Simulation summary

With r²SCAN, we obtain for palladium gold oxide (Pd5Au2O8) [P-1] a total magnetic moment of 0.00 μB per formula unit.
With DFT-LDA, we obtain for the Hf-Al-Mn compound HfAl2Mn3 [P4/mmm] (remark: doubtful: it relaxed to a cell whose proportions differ from the given one's by over 8%; another spin order may be lower) a total magnetic moment of 4.31 μB per formula unit.